SnGe₁₁Si₂ (space group R3m) was studied in r²SCAN, where its a-axis length equals 4.032 Å, its lattice constant c equals 69.26 Å, its mass per unit volume equals 4.975 g/cm³ and its mean nearest-neighbour distance equals 2.449 Å.